DFT results

Task: estimate the DFT (r2SCAN) result for Li₁₄Mn₂S₉ in P3̄.
Answer: volume of the conventional unit cell 423.8 Å³ and number of formula units Z 1

Task: estimate the MACE-MPA-0 (machine-learned potential) result for Zr₂O in Pnnm (remark: doubtful: it relaxed to a cell whose proportions differ from the given one's by over 8%).
Answer: volume of the conventional unit cell (Z = 2) 98.82 Å³ and volume per atom 16.47 Å³

Q: What does DFT (r2SCAN) give for Fe4RhPt in Cmmm?
A: The volume of the conventional unit cell is 156.4 Å³ and the number of atoms in the cell is 12.

Task: estimate the r²SCAN+rVV10 result for Ag₁₂TcAs₃Se₁₆ in Cm.
Answer: volume of the conventional unit cell 1575 Å³ and number of formula units Z 2

Task: estimate the r²SCAN+rVV10 result for Sr₂FeNbO₆ in C2/m (remark: not the ground state).
Answer: volume of the conventional unit cell (Z = 2) 248.2 Å³ and volume per atom 12.41 Å³

Q: What does DFT (LDA) give for rock-salt CdS?
A: The volume of the conventional unit cell (8 atoms) is 152.2 Å³.

Task: estimate the DFT (r2SCAN) result for Li₄B₃N₃Se₂ in R32.
Answer: volume of the conventional unit cell (hexagonal axes) 498.6 Å³ and number of formula units Z 3

Task: estimate the DFT (r2SCAN) result for CoPt in R3̄m.
Answer: volume of the conventional unit cell (hexagonal axes, 12 atoms) 160.4 Å³ and volume per atom 13.37 Å³

Q: What does DFT (PBE) give for FeCoNi₂ in Pmm2?
A: The volume of the conventional unit cell (Z = 1) is 44.68 Å³ and the volume per atom is 11.17 Å³.

Q: What does DFT (PBEsol) give for CdHg₂ZnTeS₃ in Amm2?
A: The volume of the conventional unit cell is 411.1 Å³ and the number of formula units Z is 2.

Task: estimate the hybrid DFT (HSE06) result for SbAs in P6₃mc.
Answer: volume of the conventional unit cell (4 atoms) 162.5 Å³

Task: estimate the hybrid DFT (HSE06) result for layered perovskite KLaTiO₄.
Answer: volume of the conventional unit cell (Z = 2) 198.1 Å³ and volume per atom 14.15 Å³

Q: What does PET-MAD-S 1.6 (machine-learned potential) give for MgZr4N5 in Immm?
A: The volume of the conventional unit cell is 236.0 Å³, the number of formula units Z is 2 and the volume per atom is 11.80 Å³.

Task: estimate the optPBE-vdW result for NiPtAl₂ in P4/mmm.
Answer: volume of the conventional unit cell (4 atoms) 54.65 Å³

Task: estimate the DFT (PBEsol) result for Ba₂SrLa₃Ca₆ in I4mm.
Answer: volume of the conventional unit cell (Z = 2) 1020 Å³ and volume per atom 42.48 Å³

Q: What does DFT (PBE) give for Y₂C electride?
A: The volume of the conventional unit cell (hexagonal axes) is 207.5 Å³ and the number of formula units Z is 3.